Calculated properties

Calculations on Cs2Cu2SnSe4 (Cm) with HSE06 yield a magnetic moment of 0.00 μB/formula unit.
With r²SCAN, we obtain for Gd2CBr (P63/mmc) a magnetic moment of 14.75 μB per formula unit.
Calculations on TlSe-type InGaSe2 (I4/mcm) with r²SCAN yield a net moment of 0.00 μB/formula unit.
Calculations on ReMo2WS8 (P3m1) with LDA yield a total magnetic moment of 0.00 μB per formula unit.
With r²SCAN, we obtain for ZnMg5O6 (C2/m) a net moment of 0.00 μB/formula unit.
With GGA-PBE, we obtain for IrOsTaZr (Pmmm) a total magnetic moment of 0.00 μB per formula unit.
Calculations on Co3Si (Fm-3m) with r²SCAN yield a total magnetic moment of 4.30 μB per formula unit.
With LDA, we obtain for AlCo2Hf (I4/mmm) (remark: another spin order may be lower) a magnetic moment per formula unit of 0.75 μB.